Computed values

DFT-r2SCAN run on Rb3KBi2O5 (#8) finished: mean Bader charge (Rb) = 0.83 e, mean Bader charge (K) = 0.84 e, mean Bader charge (Bi) = 1.54 e, mean Bader charge (O) = -1.28 e
DFT-r2SCAN run on MnIr4 (#87) finished: mean Bader charge (Mn) = 0.99 e, mean Bader charge (Ir) = -0.25 e
DFT-r2SCAN run on Y5Co2 (#15) finished: mean Bader charge (Y) = 1.07 e, mean Bader charge (Co) = -2.67 e
r2SCAN+U run on perovskite terbium orthochromite finished: mean Bader charge (Tb) = 2.19 e, mean Bader charge (Cr) = 1.85 e, mean Bader charge (O) = -1.35 e
r2SCAN+rVV10 run on C8H9BCuF6N4 (#125) finished: mean Bader charge (Cu) = 1.22 e, mean Bader charge (B) = 2.51 e, mean Bader charge (C) = 0.57 e, mean Bader charge (N) = -1.31 e, mean Bader charge (H) = 0.23 e, mean Bader charge (F) = -0.85 e
DFT-r2SCAN run on La2Pd3As (Fmmm) finished: mean Bader charge (La) = 1.64 e, mean Bader charge (Pd) = -0.80 e, mean Bader charge (As) = -0.87 e
r2SCAN+rVV10 run on CsScUS5 (#63) finished: mean Bader charge (Cs) = 0.82 e, mean Bader charge (Sc) = 1.88 e, mean Bader charge (U) = 2.09 e, mean Bader charge (S) = -0.96 e
DFT-r2SCAN run on CuV4S8 (F-43m) finished: mean Bader charge (Cu) = 0.64 e, mean Bader charge (V) = 1.57 e, mean Bader charge (S) = -0.86 e
DFT-r2SCAN run on Sr2AgSn8 (P4/mmm) finished: mean Bader charge (Sr) = 1.31 e, mean Bader charge (Ag) = -0.36 e, mean Bader charge (Sn) = -0.28 e
DFT-r2SCAN run on Hf2TiNi2Pt2As4 (#6) finished: mean Bader charge (Hf) = 1.79 e, mean Bader charge (Ti) = 1.43 e, mean Bader charge (Ni) = -0.21 e, mean Bader charge (Pt) = -0.93 e, mean Bader charge (As) = -0.68 e
r2SCAN+rVV10 run on C12HNF10 (C2) finished: mean Bader charge (C) = 0.62 e, mean Bader charge (H) = 0.47 e, mean Bader charge (N) = -1.28 e, mean Bader charge (F) = -0.66 e
DFT-r2SCAN run on Ni5Cu2Zn2 (#12) finished: mean Bader charge (Ni) = -0.11 e, mean Bader charge (Cu) = -0.02 e, mean Bader charge (Zn) = 0.28 e